* sodium thallium sulfide NaTlS (#166): r2SCAN+rVV10 modulus of rigidity 9 GPa, Young's modulus of elasticity 24 GPa
* barium aluminum silicide BaAlSi (#187): PBE+D3(BJ) c13 22.43 GPa, c33 79.36 GPa, c44 39.57 GPa, ν_VRH 0.187, polycrystalline longitudinal elastic wave velocity vl 5.217 km/s, speed of sound (shear waves, polycrystal) 3.235 km/s
* silver copper zirconium sulfide AgCuZr2S4 (#12): DFT (r2SCAN) total magnetic moment per atom 0.00 μ_B/atom
* C2H2NI (#12): hybrid DFT (HSE06) calculated minimum direct energy gap 3.49 eV
* tantalum niobium oxide Ta3NbO10 (#6), (001) in-plane biaxial strain of -1.2%: PBE0@PBE calculated smallest direct gap 5.303 eV
* AgF3 (R-3c): DFT (r2SCAN) decomposition energy per F2 released 1.06 eV per molecule, first-step weight loss due to F2 release 3.8 %
* UB2O6 (C2/c): r2SCAN+rVV10 wavenumber of the softest optical phonon 24 cm-1, highest zone-centre vibrational frequency including the LO shift 1573 cm-1, total width of the hyperbolic bands 571 cm-1, lowest polar phonon frequency 137 cm-1
* cesium manganese telluride CsMnTe2 (#119): a test of r2SCAN+rVV10's magnetic order (no splitting calculated) average altermagnetic spin splitting (HSE06) 0.000 eV
* LiNiWCl6 (P2221): r2SCAN+U+rVV10 ρ 3.93 g cm⁻³, signed distance to the hull of all other phases (positive above) 74 meV/atom
* Al2SeS (#164), 2D form, 1-layer slab: PET-OMAD-S+D3(BJ) (machine-learned potential) cleavage energy Ecl 0.43 J m-2
* Yb2ScTaO6 (P21/c): DFT (r2SCAN) ρ 9.11 g cm⁻³, signed distance to the hull of all other phases (positive above) 13 meV/atom, E_coh 6.79 eV/atom
* Mo2CF2 (#164): vdW-DF-cx total magnetic moment per atom 0.00 μ_B/atom